MACE-MPA-0 (machine-learned potential) gives Al1 Mn1 Nb1 Pt1 (space group F-43m, #216) a volume of 15 Å³ per atom.